Computed values

Formula  Symmetry  Functional  Result
Cu2AuGa  P4/nmm  r2SCAN  volume of the unit cell 110.2 Å³; number of formula units Z 2
spinel nickel germanate  -  WC  volume of the unit cell 555.9 Å³; number of formula units Z 8
NiAl4Si  P4/mmm  SCAN+rVV10  volume of the unit cell 96.53 Å³; number of atoms in the cell 6; volume per atom 16.09 Å³
Y5Si4  Pnma  r2SCAN  volume of the unit cell 841.0 Å³; number of formula units Z 4; volume per atom 23.36 Å³
Sn3Si2  R3m  PBEsol  volume of the unit cell (hexagonal axes) 853.6 Å³; number of formula units Z 6; volume per atom 28.45 Å³
SrCa3Pt  Cmmm  r2SCAN  volume of the unit cell 706.6 Å³; number of atoms in the cell 20; volume per atom 35.33 Å³
In2AlP2Sb  Imm2  WC  volume of the unit cell 322.7 Å³; number of atoms in the cell 12
Ba3Sc2HfO9  P-3m1  vdW-DF-cx  volume of the unit cell 216.9 Å³; number of atoms in the cell 15; volume per atom 14.46 Å³
InGaAs2  Fdd2  PBEsol  volume of the unit cell 810.2 Å³; number of formula units Z 8
Ag2AuF  R3m  r2SCAN  volume of the unit cell (hexagonal axes, Z = 3) 185.8 Å³; volume per atom 15.48 Å³
ScW2Si2  P4/mbm  PET-MAD-S 1.6 (machine-learned potential)  volume of the unit cell (10 atoms) 151.0 Å³; volume per atom 15.10 Å³
HfTi4Nb2N7  R3m  MACE-MPA-0 (machine-learned potential)  volume of the unit cell (hexagonal axes, 42 atoms) 430.9 Å³
RbNaIn2O4  P2/m  r2SCAN  volume of the unit cell 114.6 Å³; number of atoms in the cell 8
Sc3Ni2Si2  Pbcm  r2SCAN  volume of the unit cell 451.4 Å³; number of formula units Z 4
Zr5Al4  P63/mcm  HSE06  volume of the unit cell 355.0 Å³; number of atoms in the cell 18
Ti3P-type Ta3Si  -  r²SCAN+rVV10  volume of the unit cell 533.1 Å³; number of atoms in the cell 32